Calculated properties

r2SCAN with the gap of HSE06, with independent particles predicts that KOsO3 in Pm-3m, No. 221 has an imaginary refractive index k of the film at 193 nm of 0.53 and a film refractive index at 193 nm of 1.37.
r2SCAN+U with the gap of HSE06, with independent particles predicts that Zn3Al4Cr2O12 in C2/m, No. 12 has an imaginary refractive index k of the film at 193 nm of 0.15 and a film refractive index at 193 nm of 2.42.
r2SCAN with the gap of HSE06, with independent particles gives SrHoNiH5 in Pbcm, No. 57 an imaginary refractive index k of the film at 193 nm of 1.31 and a film refractive index at 193 nm of 2.06.